Calculations on Sr2GaTaO6 (C2/m) with r2SCAN yield a formation enthalpy of -3.05 eV per atom. Calculations on Sr2CuO2F2 (I4/mmm) with r2SCAN yield a formation enthalpy of -2.88 eV per atom. Calculations on Ga2AlBAs4 (P3m1) with r2SCAN+SOC yield a formation enthalpy of -0.24 eV per atom. With r2SCAN, we obtain for Sc3Cu (Pm-3m) a formation enthalpy of 0.06 eV per atom.